DFT results

r2SCAN+rVV10 predicts that AgMg(110) on HfO2(−111) (baddeleyite structure) (remark: this method failed a lab check: a work of adhesion's change between two substrates) has an interface separation energy of 0.92 J/m², a work of adhesion (lesser of the work of separation and twice the metal surface energy) of 0.92 J/m² and an angle of contact of 99 °.

r2SCAN+rVV10 predicts that Fm-3m Pd(111) on Fm-3m K2Te(111) (remark: this method failed a lab check: work of separation) has a work of separation per unit area of 1.06 J/m².

r2SCAN+rVV10 predicts that Os(0001) on a VB(111) substrate has an interface separation energy of 5.60 J/m², a work of adhesion (lesser of the work of separation and twice the metal surface energy) of 5.60 J/m², an angle of contact of 58 ° and an interfacial distance of 1.67 Å.

r2SCAN+rVV10 gives P6₃/mmc MnAs(101̄1) with a Fm3̄m Ir(110) overlayer, fit 3 a work of separation per unit area of 3.46 J/m², a shortest interatomic distance across the interface of 2.39 Å and a contact potential difference V_CPD of 1.70 eV.

r2SCAN+rVV10 predicts that Pbam Ca₂SnO₄(010) with a P6₃/mmc LiNbO₂(0001) overlayer has a work of separation per unit area of 1.89 J/m², a shortest interatomic distance across the interface of 1.78 Å and a potential step due to the interface dipole of -0.98 eV.

r2SCAN+rVV10 gives Fm-3m SrO(100) on Pbam Bi2Al4O9(001) a work of separation per unit area of 0.482 J/m², a shortest interatomic distance across the interface of 2.33 Å and a potential step due to the interface dipole of -0.944 eV.

r2SCAN+rVV10 gives F4̄3m GaP(110) with a R3̄m SrCN₂(011̄2) overlayer a work of separation per unit area of 1.12 J/m², a shortest interatomic distance across the interface of 2.15 Å and a potential step due to the interface dipole of -2.74 eV.

r2SCAN+rVV10 predicts that P21212 Pd7Se4(010) on Pm-3m Ba3SnO(100) has a work of separation per unit area of 2.19 J/m², a shortest interatomic distance across the interface of 2.15 Å and a contact potential difference V_CPD of 2.30 eV.

r2SCAN+rVV10 predicts that P1̄ Mg₂V₂O₇(001) with a Fm3̄m Pt(111) overlayer (remark: this method failed a lab check: work of separation) has a work of separation per unit area of 0.835 J/m².

r2SCAN+rVV10 gives R3̄c InF₃(101̄4) with an I4₁/a CaWO₄(001) overlayer a work of separation per unit area of 1.13 J/m², a shortest interatomic distance across the interface of 2.15 Å and a potential step due to the interface dipole of -1.58 eV.

r2SCAN+rVV10 gives Pnma YAlO₃(001) with a R3̄c LaAlO₃(112̄0) overlayer a work of separation per unit area of 3.89 J/m², a shortest interatomic distance across the interface of 1.87 Å and a potential step due to the interface dipole of -0.0260 eV.

r2SCAN+rVV10 gives Fm3̄m La(100) with a Pm3̄m Ba₃SnO(110) overlayer a work of separation per unit area of 0.986 J/m², a shortest interatomic distance across the interface of 2.28 Å and a contact potential difference V_CPD of -1.10 eV.